Simulation summary

Within r2SCAN-L, Zr2PdAl3 (R-3m, rhombohedral) is found to have a conventional cell volume (hexagonal axes, Z = 3) of 311.0 Å³.